- La2SnBi6 (space group C2/m): r²SCAN+rVV10 shortest Bi–Bi distance 3.01 Å, shortest La–Sn bond length 3.32 Å
- monoclinic AsP3 (space group Pm): r²SCAN+rVV10 shortest P–P distance 2.24 Å, shortest As–P bond length 2.33 Å
- TlPbBr3 (space group R3c): r²SCAN+rVV10 shortest Pb–Br bond length 2.98 Å, shortest Tl–Br bond length 3.31 Å
- orthorhombic Cu3VO6 (space group Cmc21): r²SCAN shortest V–O bond length 1.66 Å, shortest Cu–O bond length 1.83 Å
- PrHBrCl (space group R3m): r²SCAN+rVV10 shortest Pr–H bond length 2.30 Å, shortest Pr–Cl bond length 2.90 Å, shortest H–Br bond length 3.02 Å
- C13H9FN2O4 (space group P21): r²SCAN+rVV10 shortest H–N bond length 1.02 Å, shortest C–H bond length 1.08 Å, shortest C–O bond length 1.20 Å, shortest C–N bond length 1.37 Å, shortest C–C distance 1.38 Å, shortest C–F bond length 1.40 Å
- monoclinic Cr3NiP4 (space group Pm): r²SCAN shortest Cr–P bond length 2.28 Å, shortest Ni–P bond length 2.31 Å
- trigonal MgMn(OH)2Cl2 (space group P3m1): r²SCAN+U+rVV10 shortest O–H bond length 0.97 Å, shortest Mg–O bond length 2.11 Å, shortest Mn–O bond length 2.14 Å, shortest Mg–Cl bond length 2.56 Å, shortest Mn–Cl bond length 2.60 Å
- monoclinic Tl3CeSb2Se6 (space group C2/m): r²SCAN+rVV10 shortest Sb–Se bond length 2.87 Å, shortest Ce–Se bond length 2.96 Å, shortest Tl–Se bond length 3.23 Å
- La4TeS3 (space group P63/mmc): r²SCAN+rVV10 shortest La–S bond length 2.91 Å, shortest La–Te bond length 3.27 Å
- tetragonal NiRh2Pt (space group P4/mmm): r²SCAN shortest Ni–Pt bond length 2.66 Å, shortest Rh–Rh distance 2.66 Å
- tetragonal YPd4Si2 (space group P42/mnm): r²SCAN shortest Pd–Si bond length 2.45 Å, shortest Y–Si bond length 3.03 Å
- PuMgSbI (space group R-3m): r²SCAN+rVV10 shortest Mg–Sb bond length 2.81 Å, shortest Pu–I bond length 3.23 Å
- orthorhombic VAlB (space group Cmcm): r²SCAN shortest B–B distance 1.75 Å, shortest V–B bond length 2.24 Å, shortest Al–B bond length 2.27 Å
- Tl2Mn2TiTe6 (space group C2/m): r²SCAN+rVV10 shortest Ti–Te bond length 2.78 Å, shortest Mn–Te bond length 2.79 Å, shortest Tl–Te bond length 3.30 Å
- ThCr2Si2-type BaNi2As2: r²SCAN shortest Ni–As bond length 2.34 Å, shortest Ba–As bond length 3.44 Å